DFT results

Formula & Symmetry & Method & Remark & Result \\
\hline
tetragonal ScNiCu & I4mm & r2SCAN meta-GGA & - & cell volume (Z = 2) 85.50 Å³ \\
orthorhombic Ti2MoCN2 & Imm2 & DFT (PBEsol) & - & cell volume (Z = 2) 115.7 Å³ \\
EuTmCuTe3 & Cmcm & DFT (PBE) & - & cell volume 692.2 Å³; number of formula units Z 4 \\
rhombohedral TiMoC2 & R-3m & DFT (PBE) & - & cell volume (hexagonal axes) 122.7 Å³; number of atoms in the cell 12 \\
trigonal CaBi3Ge3As5O24 & P3 & r2SCAN meta-GGA & - & cell volume (Z = 1) 425.5 Å³ \\
tetragonal Cd2MgSe3 & I-4m2 & PET-OMAD-S (machine-learned potential) & - & cell volume 329.6 Å³; number of formula units Z 2 \\
tetragonal ZrHg & P4/mmm & DFT (PBE) & - & cell volume 42.96 Å³; number of atoms in the cell 2 \\
Pt2Mo-type VNi2 & Immm & DFT (PBEsol) & - & cell volume (6 atoms) 66.27 Å³ \\
orthorhombic TiWSi4 & F222 & r2SCAN meta-GGA & - & cell volume (Z = 4) 327.7 Å³; volume per atom 13.66 Å³ \\
monoclinic Sn3WO8 & P2 & CHGNet 0.3.0 (machine-learned potential) & - & cell volume 158.4 Å³; number of formula units Z 1 \\
orthorhombic Ca2Zn3Se4Te & Imm2 & r2SCAN meta-GGA & - & cell volume (20 atoms) 568.4 Å³; volume per atom 28.42 Å³ \\
TaW2MoSe8 & Pmm2 & PBE+D3(BJ) & - & cell volume (Z = 1) 241.6 Å³ \\
orthorhombic CsUAuTe3 & Cmcm & r2SCAN meta-GGA & - & cell volume (Z = 4) 875.5 Å³ \\
rhombohedral BiSb3 & R3m & DFT (PBEsol) & - & cell volume (hexagonal axes, 12 atoms) 372.8 Å³; volume per atom 31.07 Å³ \\
Mn4C & Pm-3m & DFT (PBEsol) & doubtful & cell volume 51.52 Å³; number of atoms in the cell 5 \\
LaLi5 & F-43m & vdW-DF-cx & - & cell volume 554.7 Å³; number of formula units Z 4 \\
orthorhombic NbTiC2 & Pmmn & HSE06 hybrid DFT & - & cell volume 84.12 Å³; number of formula units Z 2 \\
orthorhombic HfBi2 & Pnnm & r2SCAN+rVV10 & - & cell volume (24 atoms) 634.8 Å³ \\
monoclinic Al6As5Se & C2/m & HSE06 hybrid DFT & - & cell volume 437.5 Å³; number of atoms in the cell 24; volume per atom 18.23 Å³ \\
orthorhombic Sc6HfZr2 & Amm2 & DFT (PBEsol) & - & cell volume (Z = 4) 826.6 Å³ \\
monoclinic Ca2N2S & C2/c & HSE06 hybrid DFT & - & cell volume (20 atoms) 362.2 Å³ \\
cubic Cs2ThI6 & Fm-3m & BEEF-vdW & - & cell volume 1939 Å³; number of formula units Z 4; volume per atom 53.85 Å³ \\
UPdAs2 & P4/nmm & DFT (PBEsol) & - & cell volume 145.0 Å³; number of atoms in the cell 8; volume per atom 18.13 Å³ \\
tetragonal Ge4SSe2Te & P4mm & DFT-LDA & - & cell volume 176.2 Å³; number of formula units Z 1 \\
CdIn8 & I4/mmm & r2SCAN meta-GGA & - & cell volume 464.7 Å³; number of atoms in the cell 18 \\
CsIO3 & Pmn21 & r2SCAN+rVV10 & - & cell volume 197.1 Å³; number of formula units Z 2 \\
RhPt2Pd & P4/mmm & PET-OMat-S (machine-learned potential) & - & cell volume (Z = 1) 60.42 Å³; volume per atom 15.11 Å³ \\
cubic KSrP & F-43m & DFT-LDA & - & cell volume 378.7 Å³; number of formula units Z 4 \\
tetragonal Cs4Sr4P2BiAs & I4mm & mBEEF & - & cell volume 1037 Å³; number of formula units Z 2; volume per atom 43.19 Å³ \\
trigonal Ba2Zr2Ru7 & P-3m1 & r2SCAN meta-GGA & - & cell volume 247.1 Å³; number of formula units Z 1 \\
trigonal Hg2Zn2S3Se & P3m1 & DFT-LDA & - & cell volume 178.4 Å³; number of formula units Z 1 \\
monoclinic BaAs2 & Pc & r2SCAN meta-GGA & - & cell volume 543.2 Å³; number of formula units Z 6 \\